## IrInSe<sub>3</sub> [C2/m]
r²SCAN results
heat capacity at 50 K and constant volume: 39.5 J/(mol K)
heat capacity at 100 K and constant volume: 82.5 J/(mol K)
heat capacity at 200 K and constant volume: 111.0 J/(mol K)
heat capacity at 298 K and constant volume: 118.0 J/(mol K)
heat capacity at 600 K and constant volume: 123.0 J/(mol K)
heat capacity at 1000 K and constant volume: 124.0 J/(mol K)

## BaAsSe<sub>3</sub> [P2<sub>1</sub>/c]
r²SCAN+rVV10 results
heat capacity at 50 K and constant volume: 58.0 J/(mol K)
heat capacity at 100 K and constant volume: 91.5 J/(mol K)
heat capacity at 200 K and constant volume: 113.0 J/(mol K)
heat capacity at 298 K and constant volume: 119.0 J/(mol K)
heat capacity at 600 K and constant volume: 123.0 J/(mol K)
heat capacity at 1000 K and constant volume: 124.0 J/(mol K)

## Cu<sub>13</sub>Ba [Fm-3c]
r²SCAN results
heat capacity at 50 K and constant volume: 101 J/(mol K)
heat capacity at 100 K and constant volume: 234 J/(mol K)
heat capacity at 200 K and constant volume: 312 J/(mol K)
heat capacity at 298 K and constant volume: 332 J/(mol K)
heat capacity at 600 K and constant volume: 344 J/(mol K)
heat capacity at 1000 K and constant volume: 347 J/(mol K)

## ErMn$_{2}$O$_{5}$ [Pbam, #55]
r²SCAN+U results
heat capacity at 50 K and constant volume: 16.0 J/(mol K)
heat capacity at 100 K and constant volume: 49.6 J/(mol K)
heat capacity at 200 K and constant volume: 110.4 J/(mol K)
heat capacity at 298 K and constant volume: 146.4 J/(mol K)
heat capacity at 600 K and constant volume: 183.2 J/(mol K)
heat capacity at 1000 K and constant volume: 193.6 J/(mol K)

## Cs2K2TeO5 [P42/mnm]
r²SCAN results
heat capacity at 50 K and constant volume: 77 J/(mol K)
heat capacity at 100 K and constant volume: 133 J/(mol K)
heat capacity at 200 K and constant volume: 186 J/(mol K)
heat capacity at 298 K and constant volume: 212 J/(mol K)
heat capacity at 600 K and constant volume: 238 J/(mol K)
heat capacity at 1000 K and constant volume: 245 J/(mol K)

## CrLaTeO<sub>6</sub> [P-31c]
r²SCAN+U results
heat capacity at 50 K and constant volume: 26.1 J/(mol K)
heat capacity at 100 K and constant volume: 63.9 J/(mol K)
heat capacity at 200 K and constant volume: 127.8 J/(mol K)
heat capacity at 298 K and constant volume: 165.6 J/(mol K)
heat capacity at 600 K and constant volume: 206.1 J/(mol K)
heat capacity at 1000 K and constant volume: 217.8 J/(mol K)

## EuCsSiS<sub>4</sub> [P2<sub>1</sub>2<sub>1</sub>2<sub>1</sub>]
r²SCAN+rVV10 results
heat capacity at 50 K and constant volume: 56.0 J/(mol K)
heat capacity at 100 K and constant volume: 100.8 J/(mol K)
heat capacity at 200 K and constant volume: 140.7 J/(mol K)
heat capacity at 298 K and constant volume: 156.1 J/(mol K)
heat capacity at 600 K and constant volume: 169.4 J/(mol K)
heat capacity at 1000 K and constant volume: 172.9 J/(mol K)

## SrSbO<sub>2</sub>Cl [Cmcm]
r²SCAN results
heat capacity at 50 K and constant volume: 29.5 J/(mol K)
heat capacity at 100 K and constant volume: 61.5 J/(mol K)
heat capacity at 200 K and constant volume: 93.0 J/(mol K)
heat capacity at 298 K and constant volume: 107.0 J/(mol K)
heat capacity at 600 K and constant volume: 119.5 J/(mol K)
heat capacity at 1000 K and constant volume: 123.0 J/(mol K)

## ZnNa<sub>2</sub>S<sub>2</sub> [Ibam]
r²SCAN results
heat capacity at 50 K and constant volume: 36.0 J/(mol K)
heat capacity at 100 K and constant volume: 77.5 J/(mol K)
heat capacity at 200 K and constant volume: 108.0 J/(mol K)
heat capacity at 298 K and constant volume: 116.5 J/(mol K)
heat capacity at 600 K and constant volume: 122.5 J/(mol K)
heat capacity at 1000 K and constant volume: 124.0 J/(mol K)

## RhLiS<sub>4</sub> [P2<sub>1</sub>/c]
r²SCAN results
heat capacity at 50 K and constant volume: 15.0 J/(mol K)
heat capacity at 100 K and constant volume: 54.6 J/(mol K)
heat capacity at 200 K and constant volume: 106.8 J/(mol K)
heat capacity at 298 K and constant volume: 127.2 J/(mol K)
heat capacity at 600 K and constant volume: 143.4 J/(mol K)
heat capacity at 1000 K and constant volume: 147.6 J/(mol K)

## MgTe [P63/m]
r²SCAN+rVV10 results
heat capacity at 50 K and constant volume: 19.4 J/(mol K)
heat capacity at 100 K and constant volume: 32.6 J/(mol K)
heat capacity at 200 K and constant volume: 43.6 J/(mol K)
heat capacity at 298 K and constant volume: 46.8 J/(mol K)
heat capacity at 600 K and constant volume: 49.2 J/(mol K)
heat capacity at 1000 K and constant volume: 49.6 J/(mol K)

## CdTmCsTe<sub>3</sub> [Cmcm]
r²SCAN+rVV10 results
heat capacity at 50 K and constant volume: 90.0 J/(mol K)
heat capacity at 100 K and constant volume: 128.4 J/(mol K)
heat capacity at 200 K and constant volume: 143.4 J/(mol K)
heat capacity at 298 K and constant volume: 147.0 J/(mol K)
heat capacity at 600 K and constant volume: 148.8 J/(mol K)
heat capacity at 1000 K and constant volume: 149.4 J/(mol K)

## VMg<sub>2</sub>LaN<sub>4</sub> [Pmn2<sub>1</sub>]
r²SCAN results
heat capacity at 50 K and constant volume: 20.0 J/(mol K)
heat capacity at 100 K and constant volume: 53.6 J/(mol K)
heat capacity at 200 K and constant volume: 112.8 J/(mol K)
heat capacity at 298 K and constant volume: 147.2 J/(mol K)
heat capacity at 600 K and constant volume: 182.4 J/(mol K)
heat capacity at 1000 K and constant volume: 192.8 J/(mol K)

## Ti<sub>6</sub>C<sub>3</sub>N<sub>2</sub> [C2/m]
r²SCAN results
heat capacity at 50 K and constant volume: 7 J/(mol K)
heat capacity at 100 K and constant volume: 48 J/(mol K)
heat capacity at 200 K and constant volume: 140 J/(mol K)
heat capacity at 298 K and constant volume: 194 J/(mol K)
heat capacity at 600 K and constant volume: 249 J/(mol K)
heat capacity at 1000 K and constant volume: 265 J/(mol K)

## CdZnTe2 [I-42d]
r²SCAN+rVV10 results
heat capacity at 50 K and constant volume: 47.2 J/(mol K)
heat capacity at 100 K and constant volume: 78.0 J/(mol K)
heat capacity at 200 K and constant volume: 93.2 J/(mol K)
heat capacity at 298 K and constant volume: 96.8 J/(mol K)
heat capacity at 600 K and constant volume: 99.2 J/(mol K)
heat capacity at 1000 K and constant volume: 99.6 J/(mol K)

## niobium iron antimonide half-Heusler (NbFeSb)
r²SCAN results
heat capacity at 50 K and constant volume: 12.9 J/(mol K)
heat capacity at 100 K and constant volume: 39.0 J/(mol K)
heat capacity at 200 K and constant volume: 61.8 J/(mol K)
heat capacity at 298 K and constant volume: 68.4 J/(mol K)
heat capacity at 600 K and constant volume: 73.2 J/(mol K)
heat capacity at 1000 K and constant volume: 74.1 J/(mol K)

## PdGdP [P6<sub>3</sub>/mmc]
r²SCAN results
heat capacity at 50 K and constant volume: 28.5 J/(mol K)
heat capacity at 100 K and constant volume: 50.7 J/(mol K)
heat capacity at 200 K and constant volume: 65.7 J/(mol K)
heat capacity at 298 K and constant volume: 70.5 J/(mol K)
heat capacity at 600 K and constant volume: 73.8 J/(mol K)
heat capacity at 1000 K and constant volume: 74.4 J/(mol K)

## Cr<sub>2</sub>F<sub>7</sub> [Imma]
r²SCAN+U results
heat capacity at 50 K and constant volume: 32.4 J/(mol K)
heat capacity at 100 K and constant volume: 78.3 J/(mol K)
heat capacity at 200 K and constant volume: 143.1 J/(mol K)
heat capacity at 298 K and constant volume: 176.4 J/(mol K)
heat capacity at 600 K and constant volume: 209.7 J/(mol K)
heat capacity at 1000 K and constant volume: 218.7 J/(mol K)

## CaBi2FeO6 [R3]
r²SCAN+U results
heat capacity at 50 K and constant volume: 42 J/(mol K)
heat capacity at 100 K and constant volume: 100 J/(mol K)
heat capacity at 200 K and constant volume: 178 J/(mol K)
heat capacity at 298 K and constant volume: 211 J/(mol K)
heat capacity at 600 K and constant volume: 238 J/(mol K)
heat capacity at 1000 K and constant volume: 245 J/(mol K)

## CaCu2Sn2 [C2/m]
r²SCAN results
heat capacity at 50 K and constant volume: 49.0 J/(mol K)
heat capacity at 100 K and constant volume: 92.5 J/(mol K)
heat capacity at 200 K and constant volume: 115.0 J/(mol K)
heat capacity at 298 K and constant volume: 120.0 J/(mol K)
heat capacity at 600 K and constant volume: 123.5 J/(mol K)
heat capacity at 1000 K and constant volume: 124.5 J/(mol K)

## Ba3TiSn2O9 [P-3m1]
r²SCAN results
heat capacity at 50 K and constant volume: 54 J/(mol K)
heat capacity at 100 K and constant volume: 146 J/(mol K)
heat capacity at 200 K and constant volume: 256 J/(mol K)
heat capacity at 298 K and constant volume: 308 J/(mol K)
heat capacity at 600 K and constant volume: 354 J/(mol K)
heat capacity at 1000 K and constant volume: 366 J/(mol K)

## ordered Ba<sub>0.75</sub>Ca<sub>0.25</sub>F<sub>2</sub> [I4/mmm]
r²SCAN results
heat capacity at 50 K and constant volume: 16.2 J/(mol K)
heat capacity at 100 K and constant volume: 41.4 J/(mol K)
heat capacity at 200 K and constant volume: 62.7 J/(mol K)
heat capacity at 298 K and constant volume: 69.0 J/(mol K)
heat capacity at 600 K and constant volume: 73.2 J/(mol K)
heat capacity at 1000 K and constant volume: 74.4 J/(mol K)

## InScSe<sub>2</sub> [R-3m]
r²SCAN+rVV10 results
heat capacity at 50 K and constant volume: 44.8 J/(mol K)
heat capacity at 100 K and constant volume: 74.8 J/(mol K)
heat capacity at 200 K and constant volume: 92.0 J/(mol K)
heat capacity at 298 K and constant volume: 96.0 J/(mol K)
heat capacity at 600 K and constant volume: 98.8 J/(mol K)
heat capacity at 1000 K and constant volume: 99.6 J/(mol K)

## PdMn<sub>2</sub>O<sub>6</sub> [P-31m]
r²SCAN+U+rVV10 results
heat capacity at 50 K and constant volume: 13.5 J/(mol K)
heat capacity at 100 K and constant volume: 40.5 J/(mol K)
heat capacity at 200 K and constant volume: 108.9 J/(mol K)
heat capacity at 298 K and constant volume: 154.8 J/(mol K)
heat capacity at 600 K and constant volume: 203.4 J/(mol K)
heat capacity at 1000 K and constant volume: 216.0 J/(mol K)

## SrAlB3O7 [Cmme]
r²SCAN results
heat capacity at 50 K and constant volume: 11 J/(mol K)
heat capacity at 100 K and constant volume: 42 J/(mol K)
heat capacity at 200 K and constant volume: 112 J/(mol K)
heat capacity at 298 K and constant volume: 166 J/(mol K)
heat capacity at 600 K and constant volume: 247 J/(mol K)
heat capacity at 1000 K and constant volume: 278 J/(mol K)

## NbSbO<sub>5</sub> [C2/c]
r²SCAN results
heat capacity at 50 K and constant volume: 16.1 J/(mol K)
heat capacity at 100 K and constant volume: 49.7 J/(mol K)
heat capacity at 200 K and constant volume: 100.1 J/(mol K)
heat capacity at 298 K and constant volume: 127.4 J/(mol K)
heat capacity at 600 K and constant volume: 158.9 J/(mol K)
heat capacity at 1000 K and constant volume: 168.7 J/(mol K)

## ZrCuSiAs-type MnLaAsO
r²SCAN results
heat capacity at 50 K and constant volume: 24.4 J/(mol K)
heat capacity at 100 K and constant volume: 55.2 J/(mol K)
heat capacity at 200 K and constant volume: 81.6 J/(mol K)
heat capacity at 298 K and constant volume: 90.4 J/(mol K)
heat capacity at 600 K and constant volume: 97.2 J/(mol K)
heat capacity at 1000 K and constant volume: 98.8 J/(mol K)

## NH<sub>4</sub>B<sub>3</sub>O<sub>5</sub> [C2/c]
r²SCAN results
heat capacity at 50 K and constant volume: 12 J/(mol K)
heat capacity at 100 K and constant volume: 42 J/(mol K)
heat capacity at 200 K and constant volume: 95 J/(mol K)
heat capacity at 298 K and constant volume: 138 J/(mol K)
heat capacity at 600 K and constant volume: 217 J/(mol K)
heat capacity at 1000 K and constant volume: 264 J/(mol K)

## BiCrO3 [C2/c]
r²SCAN+U results
heat capacity at 50 K and constant volume: 19.0 J/(mol K)
heat capacity at 100 K and constant volume: 42.0 J/(mol K)
heat capacity at 200 K and constant volume: 79.5 J/(mol K)
heat capacity at 298 K and constant volume: 98.5 J/(mol K)
heat capacity at 600 K and constant volume: 117.0 J/(mol K)
heat capacity at 1000 K and constant volume: 122.0 J/(mol K)

## AgZnInF6 [P-31c]
r²SCAN results
heat capacity at 50 K and constant volume: 56.7 J/(mol K)
heat capacity at 100 K and constant volume: 110.7 J/(mol K)
heat capacity at 200 K and constant volume: 171.9 J/(mol K)
heat capacity at 298 K and constant volume: 196.2 J/(mol K)
heat capacity at 600 K and constant volume: 216.9 J/(mol K)
heat capacity at 1000 K and constant volume: 221.4 J/(mol K)

## AlZr<sub>6</sub>Te<sub>2</sub> [P-62m]
r²SCAN results
heat capacity at 50 K and constant volume: 73.8 J/(mol K)
heat capacity at 100 K and constant volume: 151.2 J/(mol K)
heat capacity at 200 K and constant volume: 198.9 J/(mol K)
heat capacity at 298 K and constant volume: 211.5 J/(mol K)
heat capacity at 600 K and constant volume: 221.4 J/(mol K)
heat capacity at 1000 K and constant volume: 223.2 J/(mol K)

## bcc rubidium (Rb)
r²SCAN results
remark: At 298 K the displacement of Rb is too large for harmonic theory to hold
heat capacity at 50 K and constant volume: 23.2 J/(mol K)
heat capacity at 100 K and constant volume: 24.5 J/(mol K)
heat capacity at 200 K and constant volume: 24.8 J/(mol K)
heat capacity at 298 K and constant volume: 24.9 J/(mol K)
heat capacity at 600 K and constant volume: 24.9 J/(mol K)
heat capacity at 1000 K and constant volume: 24.9 J/(mol K)
lab value: heat capacity 31 J/(mol K) (bcc)